Calculated properties

compound  symmetry  system  functional  remark  result
C16H12CdN10S2  #2  (001) facet, top layer H, then CH, H, a half-occupied layer of C, a half-occupied layer of C, N, C and C, from the bulk band edges  HSE06 hybrid DFT  -  surface electron affinity 1.31 eV
CsVF4  #13  (010) facet, top layer Cs, then Cs and 4 F, from the bulk band edges  r²SCAN+U  -  surface electron affinity 1.61 eV
PtSe2Br2  #12  nanosheet, 2L  optB88-vdW  -  surface electron affinity 5.37 eV
huntite-type YSc3(BO3)4  -  (01-12) facet, top layer a half-occupied layer of O, then YBO (out of YScB2O2), a half-occupied layer of O and O, from the bulk band edges  r2SCAN meta-GGA  -  surface electron affinity 1.88 eV
InP4N7  #31  (100) facet, top layer InN, then P, from the bulk band edges  r2SCAN meta-GGA  -  surface electron affinity 1.57 eV
cubic perovskite CsHgF3  #221  (110) facet, top layer a half-occupied layer of F, then CsHgF, from the bulk band edges  HSE06 hybrid DFT  -  surface electron affinity 5.24 eV
CsHg2GaSe4  -  slab cut parallel to the (001) plane, ~9 Å thick, indexed on the ordered crystal's axes, outermost Hg replaced by Cd  vdW-DF3-opt2  -  electron affinity 4.13 eV
GeAsTe3  #162  (10-13) facet, top layer Te, then Te, a half-occupied layer of Ge, Te, As, Te and Te, from the bulk band edges  r²SCAN+rVV10  -  surface electron affinity 4.35 eV
Cu2ZnGeTeS3  #8  (010) facet, top layer S, then Cu, from the bulk band edges  HSE06 hybrid DFT  -  surface electron affinity 4.68 eV
AgMgNiF6  #15  (001) facet, top layer 3 F, then MgNi, from the bulk band edges  HSE06 hybrid DFT  -  surface electron affinity 8.62 eV
GaAlSeS  -  nanosheet  r²SCAN+D3(BJ)  doubtful  electron affinity 3.31 eV
Ga2Al2BAs5  R3m  (11-20) surface, 5.8 Å film  r2SCAN meta-GGA  -  surface electron affinity 4.68 eV